We ran rev-vdW-DF2 on Sr2ZnAl (R3m) and found that its magnetic moment is 0.00 μB/formula unit.

We ran r2SCAN+rVV10 on NaScTiO4 (Pmc21) and found that its total magnetic moment is 0.00 μB/formula unit.

We ran r2SCAN+rVV10 on trigonal CsKPuCl6 (#163) and found that its total magnetic moment is 4.00 μB/formula unit.

We ran DFT (PBEsol) on hexagonal cobalt aluminide (CoAl) (#191) (remark: another spin order may be lower) and found that its magnetic moment is 0.56 μB per formula unit.